First-principles data

- ErMoO4F (space group P2_1/c): r2SCAN electron occupation of the 5d subshell per erbium atom 1.1, mean energy of the filled erbium 5d states measured from the valence band edge -3.04 eV, electron occupation of the 4d subshell per molybdenum atom 3.4, mean energy of the filled molybdenum 4d states measured from the valence band edge -3.69 eV, electron occupation of the 2p subshell per oxygen atom 4.7, mean energy of the filled oxygen 2p states measured from the valence band edge -1.96 eV
- infinite-layer SrFeO2 (space group P4/mmm): r²SCAN+U m*_DOS (electrons) 0.43 m0, effective density of states in the conduction band at 300 K 7.1e+18 per cm³, spacing of the two lowest conduction bands in the spin channel of the CBM 1.23 eV, effective hole mass 0.86 m0, DOS effective mass m*_DOS (holes) 5.7 m0, N_v at 300 K 3.4e+20 per cm³
- TaMo3 (space group Immm), spin-orbit: if heavy: Ziman's formula (on r²SCAN's electron-phonon coupling, with PBEsol's spin-orbit correction) relative increase in electron-phonon resistivity with temperature at 300 K in r²SCAN (spin-orbit correction included, if any) 0.380 % per K
- AgCuAl2S4 (space group I-42m): GW (G0W0@r²SCAN) quasiparticle weight at the valence band maximum 0.73, Z(CBM) 0.80